DFT results

amorphous Ta2O5, Se on O's site, mean over sites by HSE06 (remark: this method missed its lab check; a learned potential made the glass) -> E_vert(-1→0) referenced to the valence band maximum 3.58 eV, Ec − E_vert(-1→0) 1.31 eV
glassy Zr33.33O66.67, S at the Zr position, mean over sites by HSE06 (remark: this method missed its lab check; a learned potential made the glass) -> E_vert(+1→0) referenced to the valence band maximum 3.22 eV, Ec − E_vert(+1→0) 1.99 eV, E_vert(-1→0) referenced to the valence band maximum 1.02 eV, Ec − E_vert(-1→0) 4.19 eV
glassy Si33.33O66.67, Br interstitial defect, mean over sites by HSE06 (remark: this method missed its lab check; a learned potential made the glass; HSE06 spreads holes too much in silica) -> E_vert(+1→0) referenced to the valence band maximum 5.01 eV, Ec − E_vert(+1→0) 2.48 eV, E_vert(0→-1) referenced to the valence band maximum 5.12 eV, Ec − E_vert(0→-1) 2.38 eV, E_vert(-1→0) referenced to the valence band maximum 2.51 eV, Ec − E_vert(-1→0) 4.99 eV
glassy Si36.36N18.18O45.45, Ti at the Si position, mean over sites by HSE06 (remark: this method missed its lab check in oxides; a learned potential made the glass; HSE06 spreads holes too much in silica) -> E_vert(0→-1) referenced to the valence band maximum 5.13 eV, Ec − E_vert(0→-1) 0.33 eV, E_vert(-1→0) referenced to the valence band maximum 2.36 eV, Ec − E_vert(-1→0) 3.09 eV, E_vert(-2→-1) referenced to the valence band maximum 2.64 eV, Ec − E_vert(-2→-1) 2.89 eV
glassy Si42.86N57.14 (at.%), Fe interstitial defect, mean over sites by HSE06 (remark: this method missed its lab check in oxides; a learned potential made the glass) -> E_vert(0→+1) referenced to the valence band maximum 1.62 eV, Ec − E_vert(0→+1) 2.58 eV
amorphous HfSiO4, Ge on Hf's site, mean over sites by HSE06 (remark: this method missed its lab check; a learned potential made the glass; only 2 of 6 sites gave a value) -> E_vert(+1→0) referenced to the valence band maximum 2.11 eV, Ec − E_vert(+1→0) 3.87 eV
glassy Y40O60, Cl interstitial defect, mean over sites by HSE06 (remark: this method missed its lab check; a learned potential made the glass; only 1 of 6 sites gave a value) -> E_vert(+1→0) referenced to the valence band maximum 4.82 eV, Ec − E_vert(+1→0) 0.33 eV
amorphous Si2N2O, Mn on Si's site, mean over sites by HSE06 (remark: this method missed its lab check in oxides; a learned potential made the glass) -> E_vert(+1→0) referenced to the valence band maximum 1.45 eV, Ec − E_vert(+1→0) 3.34 eV, E_vert(0→-1) referenced to the valence band maximum 2.50 eV, Ec − E_vert(0→-1) 2.18 eV, E_vert(-1→0) referenced to the valence band maximum 0.82 eV, Ec − E_vert(-1→0) 3.96 eV